Within r2SCAN, a neutral Ga vacancy (V<sub>Ga</sub>) in Ho<sub>3</sub>Pt<sub>2</sub>Ga<sub>9</sub> (Immm) (2d site (0.5, 0, 0.5), under Ga-rich conditions) is found to have a formation energy before geometry optimization of 0.97 eV and a change in total magnetic moment excluding 4f moments of 0.0 μB.
Within r2SCAN, a two-dimensional structure of Ge<sub>3</sub>S<sub>2</sub>I<sub>2</sub> (C2/m) (1L) (remark: doubtful: it includes the strain energy of another functional's geometry) is found to have an E<sub>f</sub> of -0.26 eV per atom.
cesium nitrate (R3m) was studied in r2SCAN+rVV10, where its elastic shear modulus equals 6 GPa and its E equals 16 GPa.
Mg<sub>2</sub>Pt<sub>3</sub>Si (R-3m) was studied in r2SCAN, where its elastic stiffness constant C<sub>11</sub> equals 294 GPa, its elastic stiffness constant C<sub>12</sub> equals 103 GPa, its elastic stiffness constant C<sub>13</sub> equals 96.9 GPa, its elastic stiffness constant C<sub>33</sub> equals 317 GPa, its elastic stiffness constant C<sub>44</sub> equals 47.9 GPa and its elastic stiffness constant C<sub>14</sub> equals 10.2 GPa.
LaAuZn<sub>2</sub>Ge (I4mm) was studied in HSE06, where its average DOS within approximately ±0.4 eV of the Fermi level equals 0.316 states/eV per atom.
Ba<sub>2</sub>YS<sub>3</sub> (P-3m1) was studied in r2SCAN+rVV10, where its mean atomic volume equals 27.7 Å3/atom.
Within r2SCAN+rVV10, Cs2SnBr5Cl (I4mm) is found to have a mean net atomic charge of Cs from Bader analysis of 0.86 e, a mean net atomic charge of Sn from Bader analysis of 1.85 e, a mean net atomic charge of Br from Bader analysis of -0.58 e and a mean net atomic charge of Cl from Bader analysis of -0.65 e.
YPd<sub>2</sub>Si<sub>2</sub> (I4/mmm) was studied in r2SCAN, where its average Bader volume per Y atom equals 15.1 Å3, its average Bader volume per Pd atom equals 19.0 Å3 and its average Bader volume per Si atom equals 15.9 Å3.
ScZr5N6 (C2/m) was studied in r2SCAN, where its elastic shear modulus equals 162 GPa, its E equals 402 GPa, its lateral contraction ratio ν equals 0.24, its calculated density equals 6.79 g/cc, its hydrostatic bulk modulus equals 256 GPa and its universal elastic anisotropy index equals 0.22.
Ba<sub>3</sub>GaO (Pm-3m) was studied in r2SCAN+rVV10, where its E<sub>f</sub> equals -1.33 eV per atom.
Ta<sub>4</sub>CTe<sub>8</sub> (Pbam) was studied in r2SCAN+rVV10, where its principal EFG component V<sub>zz</sub> at the C site equals -1.19 ×10²¹ V/m² and its EFG asymmetry parameter η at the C site equals 0.01.
Within MACE-MPA-0 (machine-learned potential), MnNiCu<sub>2</sub> (I-4m2) is found to have a lowest zone-center optical phonon frequency (negative if imaginary) of 157.8 cm^-1.